Computed values

r2SCAN+U gives MgW4O12 [P1] a total magnetic moment per formula unit of 0.00 μB. r2SCAN+rVV10 gives PdAu3 [I4/mmm] a total magnetic moment per formula unit of 0.00 μB. HSE06 gives Li2MnSnSe4 [I-4] a total spin moment of 0.00 μB/formula unit. r2SCAN+rVV10 predicts that Rb2TcBr5Cl [I4mm] has a total magnetic moment per formula unit of 0.00 μB. r2SCAN+U gives ZnNi2O4 [P4122] a magnetic moment of 2.00 μB/formula unit. r2SCAN+rVV10 gives Na4Cu3Cr6Se12 [P2/m] a net magnetic moment per formula unit of 19.0 μB. r2SCAN+rVV10 gives Fe2Co3Ni2 [R3m] (remark: another spin order may be lower) a magnetic moment of 12.42 μB/formula unit. r2SCAN gives Na3MgNi4O8 [P2/m] (remark: the magnetic order is undecided) a magnetic moment per formula unit of 0.00 μB. r2SCAN predicts that LuZr2NiPt2Sn2Bi [C2221] has a total magnetic moment of 0.00 μB per formula unit. optB86b-vdW gives Mg2Ga2Te5 [P-3m1] a magnetic moment per formula unit of 0.00 μB. r2SCAN+rVV10 predicts that KSbO2 [Ama2] has a net magnetic moment per formula unit of 0.00 μB. LDA predicts that CrIn2O4 [Fd-3m] (remark: not the ground state) has a net moment of 0.00 μB per formula unit. WC gives FeIr3Ga2 [P4/mmm] a total magnetic moment of 3.97 μB per formula unit. r2SCAN gives GeSi4O(AsO4)6 [R-3] a net magnetic moment of 0.00 μB per formula unit. r2SCAN gives Ce4Rh3 [I-43d] (remark: the magnetic order is undecided) a total spin moment per formula unit of 3.42 μB. r2SCAN+U gives Ru2VO4F2 [Pmn21] (remark: the magnetic order is undecided) a magnetic moment per formula unit of 0.00 μB. PBE+U gives TlNiO2F2 [P21/m] (remark: another spin order may be lower) a net magnetic moment of 1.00 μB/formula unit. LDA predicts that CsTlAgTiF6 [F-43m] (remark: another spin order may be lower) has a total spin moment per formula unit of 0.78 μB. r2SCAN predicts that Ca7Zr4TiO16 [Cm] (remark: the magnetic order is undecided) has a total spin moment of 2.00 μB/formula unit. r2SCAN predicts that Ca2MgPuO6 [P21/c] has a net magnetic moment of 2.0 μB per formula unit. r2SCAN+U predicts that Na2Ni2MnO6 [C2/m] has a magnetic moment per formula unit of 0.00 μB. PBE+U predicts that Ca3Ru2MnO9 [P1] (remark: another spin order may be lower) has a magnetic moment per formula unit of 5.00 μB. r2SCAN gives Ba3ZnAl4 [Pmmn] a net moment of 0.00 μB/formula unit. r2SCAN gives CsRb3Se2 [P-4m2] a magnetic moment per formula unit of 0.00 μB. LAK predicts that barium silicide (BaSi2) [Pnma] has a total spin moment of 0.00 μB/formula unit. B1WC predicts that SrBiFeZrO6 [R3] (remark: not the ground state) has a magnetic moment per formula unit of 5.0 μB. PBE+U gives Fe2HfTiO6 [R3] (remark: another spin order may be lower) a magnetic moment per formula unit of 8.0 μB. r2SCAN predicts that Mg2Co12Ni8AlB6 [F-43m] has a net magnetic moment of 18.17 μB/formula unit. PBE predicts that CoCO3 [R-3c] has a total spin moment per formula unit of 0.00 μB. r2SCAN+rVV10 gives Fr3K2CuSb2 [R-3m] a total magnetic moment of 0.00 μB/formula unit. r2SCAN predicts that Hf7Rh3 [P63mc] has a net moment of 0.00 μB per formula unit. r2SCAN predicts that VCrGe2 [Pbam] (remark: the magnetic order is undecided) has a magnetic moment per formula unit of 0.00 μB.